Calculated properties

Rb₃Ag₃P₂ (space group R3̄m, no. 166) | r2SCAN+rVV10 | one-dimensional rms displacement of Rb atoms at 298 K 0.165 Å | one-dimensional rms displacement of Ag atoms at 298 K 0.136 Å | one-dimensional rms displacement of P atoms at 298 K 0.132 Å
La₅Pt₂O₁₂ (space group C2/m, no. 12) | r2SCAN | one-dimensional rms displacement of La atoms at 298 K 0.070 Å | one-dimensional rms displacement of Pt atoms at 298 K 0.058 Å | one-dimensional rms displacement of O atoms at 298 K 0.083 Å
BaFe2(P2O7)2 (space group P-1) | r2SCAN+U | one-dimensional rms displacement of Ba atoms at 298 K 0.112 Å | one-dimensional rms displacement of Fe atoms at 298 K 0.071 Å | one-dimensional rms displacement of P atoms at 298 K 0.070 Å | one-dimensional rms displacement of O atoms at 298 K 0.092 Å
BaAgScSe₃ (space group P2₁/m, no. 11) | r2SCAN+rVV10 | one-dimensional rms displacement of Ag atoms at 298 K 0.131 Å | one-dimensional rms displacement of Ba atoms at 298 K 0.107 Å | one-dimensional rms displacement of Sc atoms at 298 K 0.097 Å | one-dimensional rms displacement of Se atoms at 298 K 0.098 Å
K₂Co₃V₂O₈(OH)₂ (space group C2/m, no. 12) | r2SCAN+U | one-dimensional rms displacement of K atoms at 298 K 0.122 Å | one-dimensional rms displacement of Co atoms at 298 K 0.084 Å | one-dimensional rms displacement of V atoms at 298 K 0.077 Å | one-dimensional rms displacement of O atoms at 298 K 0.098 Å | one-dimensional rms displacement of H atoms at 298 K 0.149 Å
LiNb₂O₅ (space group Cmcm, no. 63) | r2SCAN | one-dimensional rms displacement of Li atoms at 298 K 0.139 Å | one-dimensional rms displacement of Nb atoms at 298 K 0.064 Å | one-dimensional rms displacement of O atoms at 298 K 0.089 Å
V2Fe3Ge2 (space group R3m) | r2SCAN | one-dimensional rms displacement of V atoms at 298 K 0.058 Å | one-dimensional rms displacement of Fe atoms at 298 K 0.054 Å | one-dimensional rms displacement of Ge atoms at 298 K 0.059 Å
PuB₆ (space group Pm3̄m, no. 221) | r2SCAN | one-dimensional rms displacement of Pu atoms at 298 K 0.079 Å | one-dimensional rms displacement of B atoms at 298 K 0.063 Å